Calculated properties

Within DFT (r2SCAN), Co4 Fe1 Ga2 Zn1 [P4/mmm] (remark: doubtful) is found to have a unit cell volume of 92.20 Å³ and a number of formula units Z of 1.
Within DFT (r2SCAN), Ag1 Al3 Co2 [P4/mmm] is found to have a unit cell volume (6 atoms) of 77.56 Å³.